DFT results

- BeCdS₂ (Pna2₁, orthorhombic), Cdᵢ center: r²SCAN with HSE06 band edges unpaired electrons (charge +2) 0.00, unpaired electrons (charge +1) 1, unpaired electrons (charge 0) 0.00, unpaired electrons (charge -1) 1, unpaired electrons (charge -2) 0.00
- Br₂Hg₂S₂Sn (P2₁/c, monoclinic), (102̄) slab, top layer S, then Hg, S and Sn: r²SCAN+rVV10 tensile surface stress averaged over directions 0.1 N/m
- Fe₂O₁₂Se₄Sr (P2/m, monoclinic), evaluated at temperature T = 300 K: r²SCAN+U frequency below which heat is carried (50%) 48 cm-1, frequency below which heat is carried (90%) 163 cm-1
- Ca₂N₂Sr (P3̄m1, trigonal), free holes: HSE06 + spin-orbit coupling Seebeck coefficient at 900 K (doping 1e+18 per cm³) 823 μV/K, Seebeck coefficient at 900 K (doping 1e+19 per cm³) 625 μV/K, Seebeck coefficient at 900 K (doping 1e+20 per cm³) 427 μV/K, Seebeck coefficient at 900 K (doping 1e+21 per cm³) 236 μV/K
- Al₆Co₃PtRh₂ (Amm2, orthorhombic): GGA-PBEsol formation energy -0.8 eV per atom
- CaCuLaS₂Se (Cmcm, orthorhombic): r²SCAN highest polar longitudinal frequency 307 cm-1
- GaN, Ga 2p core level, reference: gallium, in space group 64: r²SCAN binding energy from the valence band top 1115.64 eV, binding energy shift -0.76 eV, initial state part of the shift -2.25 eV, screening part of the shift 1.49 eV
- a-Al₂O₃/NbSr interface: r²SCAN with HSE06 band edges (remark: a learned potential made the glass; doubtful) hole barrier 5.08 eV
- Ag₄Sr₃Y (P4/mmm, tetragonal): r²SCAN (remark: metallic, and in good metals electrons carry most of the heat) bulk over shear modulus 2.21, longitudinal sound speed 3.22 km/s, transverse sound speed 1.71 km/s, mean sound speed 1.91 km/s, Debye temperature 187 K, minimum lattice thermal conductivity 0.40 W/(m K)
- CuGa₂LaRu (P4/nmm, tetragonal): r²SCAN colour CIELAB (L*) 80, colour CIELAB (a*) 2, colour CIELAB (b*) 8, colour CIELAB (C*) 8
- KScSe₂ (R3̄m, rhombohedral): r²SCAN+rVV10 energy above hull 0.0 meV/atom, cohesive energy 4.53 eV/atom, density 3.91 g/cm³
- CoMg₂Nb₂O₈ (C2/c, monoclinic): HSE electronic permittivity 4.14, refractive index 2.03, birefringence 0.079, reflectance below the gap 0.116, electronic polarisability 17.6 Å³ per formula unit
- Cu₂S₄SnZn (P4̄2c, tetragonal): r²SCAN rms displacement along one axis at 298 K (Cu) 0.124 Å, rms displacement along one axis at 298 K (Zn) 0.107 Å, rms displacement along one axis at 298 K (Sn) 0.091 Å, rms displacement along one axis at 298 K (S) 0.094 Å
- KLuO₈S₂ (R3̄, rhombohedral): r²SCAN electrons per atom (filled shells, K 3p) 6.0, band centre from the valence band top (filled shells, K 3p) -10.72 eV, electrons per atom (filled shells, Lu 5d) 1.1, band centre from the valence band top (filled shells, Lu 5d) -4.17 eV, electrons per atom (filled shells, Lu 4f) 14, band centre from the valence band top (filled shells, Lu 4f) -1.80 eV
- B2NAs (P-4m2): GGA-PBEsol lowest optical phonon at the zone centre (negative if imaginary) 305.7 cm⁻¹
- Nb₃S₂Se₄ (P3m1, trigonal): r²SCAN+rVV10 formation energy -1.1 eV per atom
- Ba₈Pd₄Sr (C2/m, monoclinic): r²SCAN elastic constant (C44) 9.4 GPa, elastic constant (C55) 4.9 GPa, elastic constant (C66) 7.0 GPa, elastic constant (C15) 0.8 GPa, elastic constant (C25) 2.9 GPa, elastic constant (C35) -0.6 GPa
- NbV6Ru5 (Cmmm): r²SCAN states at the Fermi level per eV per atom of its element (Nb 4d) 0.22, states at the Fermi level per eV per atom of its element (V 3d) 1.36, states at the Fermi level per eV per atom of its element (Ru 4d) 0.47
- In₂O₃ (Ia3̄, cubic), interstitial Ge (Geᵢ) diffusion, bixbyite, charge state +4: HSE (remark: r2SCAN's barrier changed by -0.67 eV from the smaller supercell to the larger, so it may not be converged in the cell's size) migration barrier (in all three dimensions) 1.16 eV
- Co₂Pt (P3̄m1, trigonal): r²SCAN net magnetic moment 1.3 μB per atom
- In2AsSe (P4/mmm): r²SCAN+rVV10 elongation of the equilibrium shape 1.06, flatness of the equilibrium shape 1, mean surface energy of the equilibrium shape 0.55 J/m², formation energy of a 5 nm particle -0.323 eV per atom, sphericity of the equilibrium shape 0.91, share of the equilibrium shape on {001} 19.8 %
- 2H-MoS₂, (P(S) + F(S)) complex: HSE net spin moment (charge 0) 0 μB, net spin moment (charge -1) 1 μB
- ordered Ac₂Se₁.₅S₀.₅Te (Cm, monoclinic): HSE volume 35 Å³ per atom
- LuNaPo₂ (R3̄m, rhombohedral): GGA-PBEsol mean electron effective mass 0.41 electron masses
- Pt2RhAl (Fmmm): r²SCAN states at the Fermi level per eV per atom of its element (Pt 5d) 0.51, states at the Fermi level per eV per atom of its element (Rh 4d) 0.99, states at the Fermi level per eV per atom of its element (Al 3p) 0.14
- Al3InPAs3 (Cm): AM05 (remark: doubtful: it includes the strain energy of another functional's geometry) energy of mixing from In4PAs3 and Al4PAs3 in the C2/m structure 17.51 meV/atom
- Cl₃HPu (P1̄, triclinic): r²SCAN+rVV10 mean electron effective mass 21.00 electron masses
- CaCl₈Na₂Os (P2/m, monoclinic): r²SCAN+rVV10 electron mass (at 5° from [101]) 20 m_e
- In₂Mg₂Se₅ (P3̄m1, trigonal), Al(Mg) center: HSE transition level above valence band (+1/0) 1.43 eV, transition level below conduction band (+1/0) 0.01 eV
- Bi₂NiO₅ (C2/c, monoclinic): r²SCAN+U+rVV10 largest atomic moment 1.69 μB, magnetisation 0.00 T, lead of parallel spins over the best other order -4 meV per magnetic atom
- ordered Ba₀.₅Sr₀.₅AgSeF (P4mm, tetragonal): HSE calculated least direct gap 2.13 eV, calculated band gap with spin-orbit coupling 2.04 eV
- InN: HSE assured density-of-states mass of the holes in HSE06 2.01 mₑ